DFT results

r2SCAN run on V3Cr2Fe in P4/mmm, #123 finished: net magnetic moment μ = 0.18 μ_B/atom
r2SCAN run on Ba6Ga2Sb in Immm, #71 finished: net magnetic moment μ = 0.00 μ_B/atom
r2SCAN run on Rb3PuNb2O8 in P-3m1, #164 finished: net magnetic moment μ = 0.36 μ_B/atom
r2SCAN run on Ba8In3 in P-1, #2 finished: net magnetic moment μ = 0.09 μ_B/atom
r2SCAN run on Fe5CoNi in Cm, #8, -3% biaxial strain in the (100) plane finished: net magnetic moment μ = 2.36 μ_B/atom
r2SCAN run on MgPtSn2 in R-3m finished: net magnetic moment μ = 0.00 μ_B/atom
r2SCAN run on DyBi2O4I in P4/mmm, #123 (remark: 4f moments left out) finished: net magnetic moment μ = 0.00 μ_B/atom
HSEsol run on Cd31TeSe24S8 in Cm, #8 finished: net magnetic moment μ = 0.00 μ_B/atom
r2SCAN run on Hf2ReAl in P4/mmm, #123 finished: net magnetic moment μ = 0.00 μ_B/atom
rSCAN run on Mo2Zr2S5Te3 in P3m1, #156, on the lattice of Mo2W2S5Te3 finished: net magnetic moment μ = 0.08 μ_B/atom
r2SCAN run on NbCrSi3C5 in P3m1 finished: net magnetic moment μ = 0.19 μ_B/atom
r2SCAN run on Ta2NbMn9 in P1, #1 finished: net magnetic moment μ = 0.35 μ_B/atom
r2SCAN run on ZnNbF6 in P-1, #2 finished: net magnetic moment μ = 0.12 μ_B/atom
LDA run on CoAlRuCu in I4/mmm, #139 finished: net magnetic moment μ = 0.35 μ_B/atom
LDA run on Lu2RhIr in Fm-3m, #225 finished: net magnetic moment μ = 0.00 μ_B/atom
PBEsol run on Hf27Zr26MoN54 in P-1, #2 finished: net magnetic moment μ = 0.00 μ_B/atom
r2SCAN+U run on MgV3O4F4 in Pm, #6 finished: net magnetic moment μ = 0.42 μ_B/atom
TM run on LaMnNP in P4/nmm, #129, spins alternating (110) planes finished: net magnetic moment μ = 0.00 μ_B/atom
r2SCAN+U+rVV10 run on CsZnTiCl6 in C2, #5 finished: net magnetic moment μ = 0.00 μ_B/atom
LDA run on YMoGa in P4/nmm finished: net magnetic moment μ = 0.00 μ_B/atom
r2SCAN run on BeH(BH4) in C222_1, #20 finished: net magnetic moment μ = 0.00 μ_B/atom
r2SCAN-L run on CoNi2Pd2Cu3 in P4mm finished: net magnetic moment μ = 0.41 μ_B/atom
r2SCAN+U+rVV10 run on CsAg2CrCl8 in P-1, #2 finished: net magnetic moment μ = 0.00 μ_B/atom
r2SCAN run on C1b MnPtSb finished: net magnetic moment μ = 1.39 μ_B/atom; vs experimental value: saturation moment per atom 1.3 μB (C1b, approximate value)
r2SCAN run on V5In in Cmmm, #65 finished: net magnetic moment μ = 0.00 μ_B/atom
HSE06 run on ZnInAl3As4Se in R3m finished: net magnetic moment μ = 0.00 μ_B/atom
r2SCAN+U run on Tl2Co3AcF12 in R-3, #148 finished: net magnetic moment μ = 0.56 μ_B/atom
r2SCAN+U run on Na4NiPd3O8 in C2/m, #12 finished: net magnetic moment μ = 0.00 μ_B/atom
LDA run on WMn2AlB4 in Pmmm, on the lattice of CrMn2AlB4 finished: net magnetic moment μ = 0.15 μ_B/atom
r2SCAN run on Hf3Au2N2 in P3m1, #156 finished: net magnetic moment μ = 0.00 μ_B/atom
r2SCAN+D4 run on NbO2I in Pnma, #62 finished: net magnetic moment μ = 0.00 μ_B/atom
r2SCAN run on FeCoGe4 in Cmmm finished: net magnetic moment μ = 0.17 μ_B/atom